Simulation summary

When BaY2Te4 (Pnma) is calculated with r2SCAN+rVV10, the lattice vibrational entropy at 50 K is 54.6 J/(mol K), the lattice vibrational entropy at 100 K is 137.9 J/(mol K), the lattice vibrational entropy at 200 K is 246.4 J/(mol K), the lattice vibrational entropy at 298 K is 313.6 J/(mol K), the lattice vibrational entropy at 600 K is 434.0 J/(mol K) and the lattice vibrational entropy at 1000 K is 522.9 J/(mol K). We ran r²SCAN on EuAl₂Ge (Pnma) and found that its distance to the convex hull is 0.0 meV/atom, its cohesive energy of the solid is 3.81 eV/atom, its Fermi-level density of states is 0.13 per eV per atom, its bare electronic specific heat coefficient γ is 1.24 mJ/(mol K²) and its crystallographic density Dx is 5.36 g/cm³.